| Compound | Space group | Method | Result |
|---|---|---|---|
| Ga2InP2Sb | P3m1 | r2SCAN+rVV10 | conventional cell volume (6 atoms) 147.2 Å³ |
| ordered Mg0.375Zn0.625S | Pm | MACE-MPA-0 (machine-learned potential) | unit-cell volume (16 atoms) 341.2 Å³; volume per atom 21.32 Å³ |
| dhcp Pd | P63/mmc | DFT-PBE | unit cell volume 61.54 Å³; number of atoms in the cell 4 |
| Al7Ni | I4/mmm | DFT-PBEsol | unit cell volume (16 atoms) 239.3 Å³ |
| TlMgSm | P-62m | DFT-PBE | conventional cell volume (Z = 3) 241.2 Å³; volume per atom 26.80 Å³ |
| Ga4Al2P4SbAs | Cmmm | r2SCAN-L | volume of the unit cell 437.4 Å³; number of formula units Z 2; volume per atom 18.22 Å³ |
| Hf2HgGeTe2 | P63/mmc | r2SCAN+rVV10 | unit cell volume (Z = 2) 317.0 Å³; volume per atom 26.42 Å³ |
| HfFe4Si3 | P4/mmm | SCAN | unit cell volume 89.84 Å³; number of formula units Z 1 |
| CdLuKF6 | P-6 | DFT-r2SCAN | conventional cell volume 113.5 Å³; number of formula units Z 1 |
| RuHfY4 | P4/mmm | DFT-r2SCAN | unit cell volume 164.1 Å³; number of formula units Z 1 |
| C13H14O3S | P-1 | r2SCAN+rVV10 | unit cell volume (62 atoms) 579.1 Å³ |
| IrLaGe | I41md | DFT-r2SCAN | cell volume V (Z = 4) 272.5 Å³ |